Calculated properties

Compound & Symmetry & Case & Theory & Result \\
\hline
TiV₃ (100) & P4/nmm, #129 & t_film = 4.5 Å & r²SCAN+rVV10 & DOS near EF (about ±0.2 eV) 1.155 states/eV per atom \\
Co₃Au₂O₆ & P-3m1, #164 & - & r²SCAN+U & theoretical density 9.47 g/cc; density of states at the Fermi level 0.421 per eV per atom \\
Y(CN₂)F & Cmcm, #63 & - & r²SCAN & Y phonon band center 173 cm⁻¹; C phonon band center 888 cm⁻¹; N phonon band center 601 cm⁻¹; F phonon band center 289 cm⁻¹ \\
TlCu₂O₂ & Pbcm, #57 & - & r²SCAN & net magnetic moment μ 0.0 μB per atom \\